Computed values

compound  symmetry  system  theory  remark  unpaired-spin count for q = 0  unpaired-spin count for q = -1
monoclinic C$_6$H$_5$Cu$_2$N$_5$  P2$_1$/c  V$_{N}$, Wyckoff position 4e at (0.36, 0.67, 0.88)  r²SCAN+rVV10 with HSE06 band edges  further charges may be stable  1  0.00